DFT results

r2SCAN+rVV10 predicts that F2IKRb (I4/mmm) has a density ρ of 3.87 g cm⁻³ and a cohesive energy Ec of 3.32 eV atom⁻¹.